InTiF6 in P-1, No. 2; r2SCAN+U; vibrational contribution to the free energy at 50 K 50 meV per atom; vibrational contribution to the free energy at 100 K 48 meV per atom; vibrational contribution to the free energy at 200 K 35 meV per atom; vibrational contribution to the free energy at 298 K 13 meV per atom; vibrational contribution to the free energy at 600 K -94 meV per atom; vibrational contribution to the free energy at 1000 K -292 meV per atom
salesite (basic copper iodate); r2SCAN+rVV10; energy above the ground-state hull 0.0 meV per atom; cohesive energy (E_coh) 3.41 eV/atom; mass per unit volume 5.13 g/cc; formation energy E_f calculated with spin–orbit coupling (SOC) -0.638 eV/atom [lab value: density = 4.77 g/cm³ (salesite)]
Ta2Nb2Mn in I4/mmm, No. 139; r2SCAN; net spin moment 0.0 μ_B/atom
CaMnO2 in P21/m, No. 11; r2SCAN+U; energy offset ΔE to the next same-spin valence band 0.01 eV